Computed values

Q: What does r²SCAN+U give for triclinic Co₂P₂O₇ in P1̄, #2?
A: The unit cell volume is 119.1 Å³ and the number of formula units Z is 1.

Task: estimate the r²SCAN+D3(BJ) result for tetragonal AgInSe₂.
Answer: unit cell volume 441.7 Å³, number of formula units Z 4 and volume per atom 27.60 Å³

Task: estimate the r²SCAN+U result for AgBiNiF6 in P-31c.
Answer: unit cell volume (Z = 2) 272.5 Å³ and volume per atom 15.14 Å³

Task: estimate the r²SCAN+rVV10 result for TlNdSiS4 in P21/m.
Answer: unit cell volume 346.8 Å³ and number of formula units Z 2

Q: What does GGA-PBEsol give for tetragonal FePtCu₂ in I4̄m2, #119?
A: The unit cell volume (Z = 2) is 99.54 Å³.

Q: What does r²SCAN+rVV10 give for orthorhombic Y₅Fe₂Te₂ in Cmcm, #63?
A: The unit cell volume (Z = 4) is 912.6 Å³ and the volume per atom is 25.35 Å³.

Q: What does r²SCAN give for arsenopyrite-type RhSb₂?
A: The unit cell volume is 266.0 Å³ and the number of formula units Z is 4.

Task: estimate the PET-OMat-S+D3(BJ) (machine-learned potential) result for monoclinic KC₂N₂I in C2/m, #12.
Answer: unit cell volume 292.5 Å³ and number of formula units Z 2

Task: estimate the r²SCAN+rVV10 result for rhombohedral SnBiSb₂ in R3̄m, #166.
Answer: unit cell volume (hexagonal axes, Z = 3) 359.2 Å³ and volume per atom 29.93 Å³

Q: What does vdW-DF-C09 give for tetragonal BaMgAsF in P4/nmm, #129?
A: The unit cell volume is 182.0 Å³, the number of formula units Z is 2 and the volume per atom is 22.75 Å³.

Task: estimate the r²SCAN+SOC result for tetragonal Mg₂Y₂AgAu₃ in I4mm, #107.
Answer: unit cell volume 326.4 Å³, number of formula units Z 2 and volume per atom 20.40 Å³

Q: What does HSE give for NaTl2AlF6 in Fm-3m?
A: The unit cell volume (40 atoms) is 596.0 Å³ and the volume per atom is 14.90 Å³.

Task: estimate the PET-OMAD-S (machine-learned potential) result for KInTe2 in I4/mcm.
Answer: unit cell volume (Z = 4) 532.4 Å³

Task: estimate the HSE result for tetragonal Ti₂RuZn in P4/mmm, #123.
Answer: unit cell volume (4 atoms) 59.08 Å³

Q: What does MACE-MPA-0 (machine-learned potential) give for cubic Mo₃Cu in Pm3̄n, #223?
A: The unit cell volume (Z = 2) is 121.2 Å³.

Task: estimate the r²SCAN+rVV10 result for rhombohedral Ti₂PbN in R3̄m, #166.
Answer: unit cell volume (hexagonal axes, 12 atoms) 181.7 Å³

Q: What does r²SCAN give for monoclinic YCo₃Ti₂N₄ in P2₁/m, #11?
A: The unit cell volume (Z = 4) is 421.2 Å³.

Task: estimate the PET-OMat-S (machine-learned potential) result for cubic NaLiTi₄O₈ in F4̄3m, #216.
Answer: unit cell volume 637.0 Å³, number of formula units Z 4 and volume per atom 11.37 Å³

Q: What does r²SCAN give for orthorhombic SrSCl in Cmce, #64?
A: The unit cell volume (24 atoms) is 630.7 Å³.

Q: What does r²SCAN give for LaPdAs in P63/mmc?
A: The unit cell volume (6 atoms) is 134.7 Å³.

Task: estimate the GGA-PBEsol result for orthorhombic ordered TlGaTe₁.₅Se₀.₅ in Fmm2, #42.
Answer: unit cell volume 914.0 Å³ and number of atoms in the cell 32

Q: What does HSE06+D3 give for monoclinic BiSb₁₅Br₄₈ in Cm, #8?
A: The unit cell volume (128 atoms) is 4086 Å³.

Task: estimate the r²SCAN result for tetragonal CdHfZn in I4mm, #107.
Answer: unit cell volume 111.7 Å³ and number of formula units Z 2

Q: What does r²SCAN give for orthorhombic CaRhNi in Imma, #74?
A: The unit cell volume is 194.9 Å³ and the number of formula units Z is 4.